When B2NP (space group P-4m2) (at 2 GPa) is calculated with DFT (PBEsol), the computed bandgap is 0.26 eV.

We ran HSE06 hybrid DFT on Hg2Cd6S7Se (space group #156) (lattice parameters set to Pb2Cd6S7Se values) and found that its computed bandgap is 0.99 eV.

When GeMoO4 (space group #109) is calculated with HSE06 hybrid DFT, the computed bandgap is 0.60 eV.

When Bi2Ge3O9 (space group #176) is calculated with GW (G0W0@r2SCAN), the computed bandgap is 5.36 eV.